First-principles data

rhombohedral YSc$_{2}$HfRh$_{4}$ (R-3m, no. 166) by r2SCAN => energy above the convex hull 19 meV per atom, energy of cohesion 6.01 eV/atom, D(E$_{F}$) 0.61 per eV per atom, γ$_{band}$ 11.52 mJ/(mol K²), density 9.05 g/cm3, formation energy with SOC -0.973 eV/atom
stannite Cu2ZnGeS4 (I-42m) by r2SCAN => constant-volume heat capacity at 50 K 49.6 J/(mol K), constant-volume heat capacity at 100 K 104.0 J/(mol K), constant-volume heat capacity at 200 K 160.0 J/(mol K), constant-volume heat capacity at 298 K 180.0 J/(mol K), constant-volume heat capacity at 600 K 194.4 J/(mol K), constant-volume heat capacity at 1000 K 197.6 J/(mol K)
tetragonal CaCo$_{2}$Ge$_{2}$ (I4/mmm, no. 139), same cell size and shape as CaCo$_{2}$Sn$_{2}$ by PBEsol+DMFT => γ 26.060 mJ/(mol K²)
monoclinic Nb$_{4}$BSe$_{5}$ (C2/m, no. 12) by r2SCAN => energy above the convex hull 33 meV per atom, energy of cohesion 5.43 eV/atom, D(E$_{F}$) 0.21 per eV per atom, γ$_{band}$ 4.9 mJ/(mol K²), density 6.54 g/cm3
triclinic NaClO$_{2}$·3H$_{2}$O (P-1, no. 2) by r2SCAN+rVV10 => vib. entropy (50 K) 23 J/(mol K), vib. entropy (100 K) 70 J/(mol K), vib. entropy (200 K) 152 J/(mol K), vib. entropy (298 K) 218 J/(mol K), vib. entropy (600 K) 364 J/(mol K), vib. entropy (1000 K) 493 J/(mol K)
orthorhombic La$_{2}$NiZnGe$_{4}$ (Amm2, no. 38) by r2SCAN => energy above the convex hull 0.0 meV per atom, energy of cohesion 4.41 eV/atom, D(E$_{F}$) 0.29 per eV per atom, γ$_{band}$ 5.44 mJ/(mol K²), density 7.09 g/cm3
tetragonal Mg$_{2}$IrIn (P4/mmm, no. 123) by r2SCAN => energy above the convex hull 73 meV per atom, energy of cohesion 3.54 eV/atom, D(E$_{F}$) 0.30 per eV per atom, γ$_{band}$ 2.88 mJ/(mol K²), density 8.05 g/cm3, formation energy with SOC -0.292 eV/atom
monoclinic SrCa$_{3}$N$_{2}$Br$_{2}$ (Pm, no. 6) by PBEsol => coefficient of linear expansion at 300 K averaged over the three principal axes 16.47 ppm/K, average Grüneisen parameter at 300 K 1.564, heat capacity C$_{p}$ at 300 K 186.08 J/(mol K), entropy at 298.15 K 244.88 J/(mol K)